Simulation summary

* Ag2WSe4 (I-42m, #121): PBEsol, with HSE06's band energies relative contribution of acoustic phonons to the resistivity for conduction electrons, to the nearest 5 per cent 35 %, momentum relaxation time τm of electrons 56 fs, best-axis electron mobility from a full-matrix-element calculation 220 cm²/Vs, magnitude of the Seebeck coefficient at an electron concentration of 10¹⁸ cm⁻³ in that model 390 μV K⁻¹, electron density-of-states effective mass (HSE06) 0.68 mₑ, basal-plane electron mobility 220 cm²/Vs
* In3GaO6 (R-3): PBEsol, with HSE06's band energies relative contribution of acoustic phonons to the resistivity for conduction electrons, to the nearest 5 per cent 0.00 %, momentum relaxation time τm of electrons 63 fs, best-axis electron mobility from a full-matrix-element calculation 480 cm²/Vs, magnitude of the Seebeck coefficient at an electron concentration of 10¹⁸ cm⁻³ in that model 260 μV K⁻¹, electron density-of-states effective mass (HSE06) 0.23 mₑ, basal-plane electron mobility (tetragonal, trigonal or hexagonal crystal) 480 cm²/Vs
* MgCdZn2Te4 (I-42m, #121), carriers: electrons: PBEsol, with HSE06's band energies relative contribution of acoustic phonons to the resistivity for conduction electrons, to the nearest 5 per cent 0.00 %, electron density-of-states effective mass (HSE06) 0.14 mₑ